Calculated properties

Within DFT-HSE06, holes in monoclinic BiSb7Te12 in C2/m, #12 is found to have a maximum power factor per unit relaxation time (PF/τ) at room temperature of 17 ×10¹⁰ W/(m K² s), a maximum power factor per unit relaxation time (PF/τ) at 600 K of 38 ×10¹⁰ W/(m K² s) and a maximum power factor per unit relaxation time (PF/τ) at 900 K of 57 ×10¹⁰ W/(m K² s).
Electrons in TmMgSn in I4/mmm was studied in r2SCAN + spin-orbit coupling (remark: The undoped crystal's own electrons and holes change the coefficient by 10 μV/K or more up to 10²¹ per cm³ at 300 K, up to 10²¹ at 600 K and up to 10²¹ at 900 K, and the second set's often at heavier doping and lower temperature too. Those values, of which some even have their sign reversed, hang on the overlap, and on giving electrons and holes the same relaxation time. r2SCAN can close a real gap. In the DFT code and without spin-orbit coupling, HSE06 gives these bands no gap), where its maximum power factor per unit relaxation time (PF/τ) at room temperature equals 0.087 ×10¹⁰ W/(m K² s), its maximum power factor per unit relaxation time (PF/τ) at 600 K equals 0.11 ×10¹⁰ W/(m K² s) and its maximum power factor per unit relaxation time (PF/τ) at 900 K equals 0.083 ×10¹⁰ W/(m K² s).
Electron transport in orthorhombic ZrCdRbF7 in Cmcm, #63 was studied in HSE06 + spin-orbit coupling, where its maximum power factor per unit relaxation time (PF/τ) at room temperature equals 3.2 ×10¹⁰ W/(m K² s) and its maximum power factor per unit relaxation time (PF/τ) at 900 K equals 15 ×10¹⁰ W/(m K² s).
Within r2SCAN + spin-orbit coupling, electron transport in orthorhombic VCuRb2S4 in Fddd, #70 (remark: The undoped crystal's own electrons and holes change the coefficient by 10 μV/K or more up to 10¹⁸ per cm³ at 900 K, and the second set's often at heavier doping and lower temperature too. Those values hang on the gap, and on giving electrons and holes the same relaxation time. r2SCAN usually makes a gap too narrow) is found to have a maximum power factor per unit relaxation time (PF/τ) at room temperature of 9.4 ×10¹⁰ W/(m K² s), a maximum power factor per unit relaxation time (PF/τ) at 600 K of 16 ×10¹⁰ W/(m K² s) and a maximum power factor per unit relaxation time (PF/τ) at 900 K of 17 ×10¹⁰ W/(m K² s).